| formula | space group | system | method | remark | result | expt. |
|---|---|---|---|---|---|---|
| Ti2Ni2In | P4/mbm | - | r²SCAN | - | cell volume per atom 14.7 A^3/atom | - |
| Ru2OF5 | P3_121 | - | r²SCAN | - | saturation magnetic polarisation Js 0.040 T | - |
| film of Fd-3m ZrMo2 (100) on P2_1/c La2Si2O7 (011) | - | - | r2SCAN+rVV10 with HSE06 band edges | this method failed a lab check: a barrier's change between two metals on one substrate | n-type Schottky barrier height 2.80 eV; p-type Schottky barrier height 4.15 eV | - |
| Hf2TiNi3 | Pmmn | - | r²SCAN | - | electric field gradient Vzz at Hf 4.61 ×10²¹ V/m²; ηQ(Hf) 0.03; absolute value of the nuclear quadrupole coupling constant of hafnium 375 MHz; Hf NQR frequency ν_NQR (highest line) 80.4 MHz; electric field gradient Vzz at Ti 2.17 ×10²¹ V/m²; ηQ(Ti) 0.58 | - |
| AgTiVO5 | C2/c | - | r2SCAN + SOC | The undoped crystal's own electrons and holes change the coefficient by 10 μV/K or more up to 10¹⁸ per cm³ at 900 K, and the second set's often at heavier doping and lower temperature too. Those values hang on the gap, and on giving electrons and holes the same relaxation time. r2SCAN usually makes a gap too narrow. HSE06 gives these bands a gap of 2.74 eV; The holes are so heavy that they may hop rather than move in bands, which the calculation assumes | intrinsic σ/τ along the most conductive axis at 900 K 0.0014 ×10¹⁸ per Ω m s; relaxation-time-normalized conductivity at 900 K (undoped, second-highest principal value) 0.00068 ×10¹⁸ per Ω m s; undoped σ/τ along the least conducting axis at 900 K 0.00046 ×10¹⁸ per Ω m s | - |
| Y5Ti3N8 (yttrium titanium nitride) | R-3m | +1.6% uniaxial strain along [1-100], other dimensions held | PET-OMat-S (machine-learned potential) | - | strain energy per atom 3.288 meV per atom; uniaxial stress (tension positive) 5.215 GPa | - |
| Mg2SnGeSb4 | I-4 | - | HSE06 | - | E_form -0.17 eV/atom | - |
| intermetallic Ta2RhGa3 | P6_3/mmc | - | r²SCAN | - | real part of the dielectric function at 633 nm 1.8; imaginary dielectric function ε2(633 nm) 18 | - |
| NdCo4B4 (neodymium cobalt boride) | P4_2/n | - | r²SCAN | 4f moments left out | log-log slope of magnetic moment versus volume 11.8; bulk modulus B 200 GPa | - |
| carbon | Fd-3m | complex formed by arsenic on a lattice site and oxygen on a lattice site | HSE06 | As_C–O_C(0) has rearranged away from the named sites | (1+/0) level relative to the valence band maximum 1.86 eV; donor ionization energy (1+/0) 3.44 eV | - |
| Ni7ZnAs2 (nickel zinc arsenide) | I4/mmm | nickel diffusing interstitially, path: the easiest | r2SCAN on a learned potential's paths | - | E_mig 0.69 eV | - |
| WSnO4 | Pnna | +4.5% shear strain between [001] and [100] | r²SCAN | - | computed electronic band gap 1.40 eV | unstrained WSnO4 (α, Pnna): band gap = 1.7 eV (approximate) |